First-principles data

At the SevenNet-0 (machine-learned potential) level, delafossite CuInO2 shows a unit cell volume (hexagonal axes) of 170.5 Å³ and a number of atoms in the cell of 12.

According to r2SCAN+rVV10, cubic antiperovskite Na3OI has a unit cell volume of 99.95 Å³ and a number of formula units Z of 1.

At the MACE-MPA-0 (machine-learned potential) level, Mo4CoNi3Si4 in Pm shows a unit cell volume of 148.9 Å³, a number of formula units Z of 1 and a volume per atom of 12.41 Å³.

At the r²SCAN level, MgHg2Te3 in Cmc21 shows a unit cell volume (24 atoms) of 838.2 Å³.

According to r2SCAN+rVV10, MoW2Co in Ama2 has a unit cell volume of 232.5 Å³ and a number of atoms in the cell of 16.

At the PET-MAD-S 1.6 (machine-learned potential) level, Sn3Be3Se4Te2 in P3m1 shows a unit cell volume (Z = 1) of 343.6 Å³.

At the HSE level, CuScW2O8 in C2/c shows a unit cell volume of 558.3 Å³ and a number of atoms in the cell of 48.

According to PET-OMat-S (machine-learned potential), In2Ga2PAs3 in Pm has a unit cell volume of 206.1 Å³ and a number of formula units Z of 1.

According to PET-OMat-S (machine-learned potential), Mg3Cd3S2Te4 in Cm has a unit cell volume (Z = 2) of 749.3 Å³ and a volume per atom of 31.22 Å³.

According to MACE-MPA-0 (machine-learned potential), YZr2Ni2 in I4/mmm (remark: doubtful: it relaxed to a cell whose proportions differ from the given one's by over 8%) has a unit cell volume of 203.1 Å³ and a number of formula units Z of 2.

According to r²SCAN, Zn8SeS3Te4 in C2 has a unit cell volume of 772.1 Å³, a number of formula units Z of 2 and a volume per atom of 24.13 Å³.

According to r2SCAN+rVV10, Li2SnTeO6 in Pnn2 has a unit cell volume (20 atoms) of 216.0 Å³ and a volume per atom of 10.80 Å³.

According to r²SCAN, CaCN2 in R-3m has a unit cell volume (hexagonal axes, 12 atoms) of 173.8 Å³.

According to r²SCAN, La4Cd3Tl in R-3m has a unit cell volume (hexagonal axes, Z = 3) of 737.0 Å³.

At the GGA-PBEsol level, Ca2Pt2Ga in C2/m shows a unit cell volume of 206.7 Å³ and a number of atoms in the cell of 10.

According to r2SCAN+rVV10, FrFeS2 in C2/c has a unit cell volume (16 atoms) of 479.0 Å³.

At the rVV10 level, SnMgSeTe in P63mc shows a unit cell volume of 258.9 Å³, a number of formula units Z of 2 and a volume per atom of 32.36 Å³.

At the GGA-PBE level, Co2MnS6 in Pnnm shows a unit cell volume (Z = 2) of 251.8 Å³.

According to r2SCAN+rVV10, α-PbO2 in Pbcn has a unit cell volume of 162.2 Å³ and a number of atoms in the cell of 12.

At the r2SCAN+U level, AlMoO3 in P21/c shows a unit cell volume of 198.0 Å³, a number of formula units Z of 4 and a volume per atom of 9.900 Å³.

At the r2SCAN+U level, CaMgMnO4F in C2/c shows a unit cell volume of 387.2 Å³ and a number of formula units Z of 4.

At the GGA-PBEsol level, Li2MgCl4 in Cmmm shows a unit cell volume (14 atoms) of 266.6 Å³.

At the r²SCAN level, Mg3CdS4 in P-43m shows a unit cell volume of 186.6 Å³ and a number of atoms in the cell of 8.

At the rSCAN level, alpha-MoB2 shows a unit cell volume of 26.20 Å³ and a number of formula units Z of 1.

According to GGA-PBE, Rh2Te in Fm-3m has a unit cell volume (12 atoms) of 222.1 Å³.

According to r²SCAN, GaAl2P2As in Imm2 has a unit cell volume of 254.3 Å³ and a number of formula units Z of 2.

At the GGA-PBE level, Rb2MnHgF6 in Fm-3m shows a unit cell volume (Z = 4) of 834.6 Å³ and a volume per atom of 20.86 Å³.

At the MACE-MPA-0 (machine-learned potential) level, Cs4BeAs2 in R-3m shows a unit cell volume (hexagonal axes) of 910.8 Å³, a number of formula units Z of 3 and a volume per atom of 43.37 Å³.

According to PBEsol+D3, Sb4Se3S3 in Cm has a unit cell volume (20 atoms) of 492.1 Å³.

According to GGA-PBEsol, NaAgNb2O6 in R3 has a unit cell volume (hexagonal axes) of 359.6 Å³ and a number of atoms in the cell of 30.

According to PBEsol+D3(BJ), SrCdSb2 in P4/nmm has a unit cell volume of 212.3 Å³ and a number of formula units Z of 2.

At the r²SCAN level, Zr4Mn in I4/m shows a unit cell volume of 211.2 Å³, a number of atoms in the cell of 10 and a volume per atom of 21.12 Å³.